Computed values

C22H16N2O8 [P-1] by r2SCAN+rVV10 -> distance to the next valence band 0.00 eV
Al1 Ga1 Mg1 Se2 Te2 [C2] by hybrid DFT (HSE06) -> calculated band gap 2.63 eV